r²SCAN gives tetragonal TiSn2O4 (P42/mbc, tetragonal) (300 K) a phonon thermal conductivity of 3.3 W/mK, a phonon thermal conductivity of the isotopically pure crystal of 3.3 W/mK, a lattice thermal conductivity κ_L for 100 nm grains of 2.6 W/mK, a phonon thermal diffusivity D_ph of 1.5 mm²/s, an isochoric heat capacity per unit volume of 2.18 MJ/(m³ K) and a heat-capacity-weighted relative anharmonic linewidth (% of phonon frequency) of 5.8.